F on the S site in LaPS4 (I41/acd) (32g site at (0.1, 0.11, 0.0), under growth conditions most favorable to the defect) was studied in r2SCAN+rVV10 with HSE06 band edges (remark: further charges may be stable), where its formation energy with Fermi level in mid gap equals 1.48 eV.
Al on the Mg site in magnesium hafnium oxide (Mg2HfO4) (C2/m) (optimal growth conditions for forming the defect) was studied in r2SCAN with HSE06 band edges (remark: further charges may be stable), where its formation energy with Fermi level in mid gap equals -1.48 eV.
Within r2SCAN+rVV10 with HSE06 band edges, Al on the Zr site in β-ZrNBr (optimal growth conditions for forming the defect) (remark: further charges may be stable) is found to have a formation energy with Fermi level in mid gap of 2.24 eV.
Within r2SCAN with HSE06 band edges, N on the P site in cobalt phosphide (CoP2) (P21/c) (4e position (0.16, 0.13, 0.82), grown under conditions most conducive to this defect) (remark: further charges may be stable) is found to have a formation energy with Fermi level in mid gap of 2.47 eV.
Within r2SCAN+rVV10 with HSE06 band edges, a Pb interstitial in orthorhombic PbO (optimal growth conditions for forming the defect) (remark: further charges may be stable) is found to have a formation energy with Fermi level in mid gap of 2.63 eV.
Ti on the Ta site in lithium tantalum niobium oxide (Li4TaNb3O12) (R3) (optimal growth conditions for forming the defect) was studied in r2SCAN with HSE06 band edges, where its formation energy with Fermi level in mid gap equals 0.47 eV.
Ag on Ga's site in AgGaS2 (Pna21) (in the growth that favours it most) was studied in r2SCAN with HSE06 band edges, where its formation energy with Fermi level in mid gap equals 0.97 eV.
Within r2SCAN with HSE06 band edges, O vacancy in ZnInAlO4 (Cmcm) (site 8g at 0.24 0.51 0.25, in the growth that favours it most) (remark: further charges may be stable) is found to have a formation energy with Fermi level in mid gap of 1.29 eV.
Within r2SCAN with HSE06 band edges, a vacant O site in silver cadmium aluminum oxide (AgCd2AlO4) (I-42m) (μ_i fixed by the host's decomposition phases) (remark: further charges may be stable) is found to have a formation energy with Fermi level in mid gap of 2.13 eV.
Within r2SCAN with HSE06 band edges, Pr on Sr's site in Sr2In2O5 (C2/m) (in the growth that favours it most) is found to have a formation energy with Fermi level in mid gap of -0.81 eV.
Within r2SCAN with HSE06 band edges, a Lu interstitial in lutetium molybdenum oxide (Lu2Mo3O12) (Pbcn) (optimal growth conditions for forming the defect) is found to have a formation energy with Fermi level in mid gap of 0.71 eV.
Within r2SCAN with HSE06 band edges, Si on the B site in Ca3SbBO3 (P63/mmc) (optimal growth conditions for forming the defect) is found to have a formation energy with Fermi level in mid gap of 1.63 eV.
Vanadium on the Zn site in zinc beryllium selenide (ZnBe2Se3) (Cc) (optimal growth conditions for forming the defect) was studied in r2SCAN with HSE06 band edges, where its formation energy with Fermi level in mid gap equals 1.40 eV.
Cr on the Zr site in orthorhombic-I ZrO2 (Pbca) (optimal growth conditions for forming the defect) was studied in r2SCAN with HSE06 band edges, where its formation energy with Fermi level in mid gap equals 1.05 eV.
H in an interstitial position in cinnabar (HgS) (P3221) (optimal growth conditions for forming the defect) was studied in r2SCAN+rVV10 with HSE06 band edges, where its formation energy with Fermi level in mid gap equals 1.08 eV.
Within r2SCAN+rVV10 with HSE06 band edges, Si on B's site in BaB2Se4 (Cc) (site 4a at 0.08 0.48 0.91, in the growth that favours it most) is found to have a formation energy with Fermi level in mid gap of 1.63 eV.
In on the Cd site in Cu2CdSnSe2S2 (C2) (optimal growth conditions for forming the defect) was studied in r2SCAN with HSE06 band edges, where its formation energy with Fermi level in mid gap equals 0.10 eV.
Within r2SCAN with HSE06 band edges, interstitial Al in InAlP2 (I-42d) (in the growth that favours it most) (remark: further charges may be stable) is found to have a formation energy with Fermi level in mid gap of 3.48 eV.
A P antisite on the Al site in strontium aluminum phosphide (Sr3AlP3) (Cmce) (optimal growth conditions for forming the defect) was studied in r2SCAN+rVV10 with HSE06 band edges (remark: further charges may be stable), where its formation energy with Fermi level in mid gap equals 1.44 eV.
Within r2SCAN with HSE06 band edges, a vacant S site in lanthanum beryllium aluminum sulfide (La3BeAlS7) (P63) (growth environment most conducive to this defect, lattice site 6c (0.11, 0.59, 0.28)) (remark: further charges may be stable) is found to have a formation energy with Fermi level in mid gap of 0.34 eV.
F on the Te site in potassium lanthanum telluride (KLaTe2) (R-3m) (optimal growth conditions for forming the defect) was studied in r2SCAN+rVV10 with HSE06 band edges, where its formation energy with Fermi level in mid gap equals 0.37 eV.
Within r2SCAN with HSE06 band edges, interstitial Li in V2O5 (Cc) (in the growth that favours it most) (remark: further charges may be stable) is found to have a formation energy with Fermi level in mid gap of -0.93 eV.
Within r2SCAN with HSE06 band edges, C on P's site in arsenopyrite-type RhP2 (P21/c) (site 4e at 0.17 0.12 0.81, in the growth that favours it most) is found to have a formation energy with Fermi level in mid gap of 2.94 eV.
A Sc interstitial in scandium tungsten oxide (Sc2W3O12) (Pbcn) (optimal growth conditions for forming the defect) was studied in r2SCAN with HSE06 band edges (remark: further charges may be stable), where its formation energy with Fermi level in mid gap equals 1.23 eV.
Within r2SCAN with HSE06 band edges, N on the O site in aluminum vanadium oxide (AlVO4) (P-1) (2i site at (0.16, 0.37, 0.67), under the growth conditions most favorable for the defect) (remark: further charges may be stable) is found to have a formation energy with Fermi level in mid gap of 3.99 eV.
Co on the Zn site in wurtzite-kesterite Cu2ZnSiS4 (optimal growth conditions for forming the defect) was studied in r2SCAN with HSE06 band edges (remark: Its formation energy is below zero at every Fermi level, so either the crystal takes up this defect in bulk, or a competing phase that would limit it isn't listed), where its formation energy with Fermi level in mid gap equals -0.13 eV.
A vacant Cd site in MgCdGe2As4 (I-4) (optimal growth conditions for forming the defect) was studied in r2SCAN+rVV10 with HSE06 band edges (remark: further charges may be stable), where its formation energy with Fermi level in mid gap equals 1.57 eV.
Within r2SCAN with HSE06 band edges, C on the N site in magnesium zinc nitride (MgZn2N2) (P-3m1) (μ_i fixed by the host's decomposition phases) (remark: further charges may be stable) is found to have a formation energy with Fermi level in mid gap of 4.16 eV.
Within r2SCAN+rVV10 with HSE06 band edges, vanadium on the Li site in potassium lithium indium arsenide (K2LiInAs2) (Cmce) (optimal growth conditions for forming the defect) is found to have a formation energy with Fermi level in mid gap of 0.97 eV.
Within r2SCAN+rVV10 with HSE06 band edges, K on the Ba site in barium palladium sulfide (BaPdS2) (Cmcm) (optimal growth conditions for forming the defect) is found to have a formation energy with Fermi level in mid gap of 0.38 eV.
Within r2SCAN with HSE06 band edges, a vacant S site in HP2-SiS2 (4e position (0.41, 0.14, 0.58), grown under conditions most conducive to this defect) is found to have a formation energy with Fermi level in mid gap of 1.42 eV.
Within r2SCAN with HSE06 band edges, B on the Y site in cubic Y2O3 (Wyckoff 8a (0, 0, 0), at the chemical potential limit that most favors the defect) (remark: further charges may be stable) is found to have a formation energy with Fermi level in mid gap of 3.19 eV.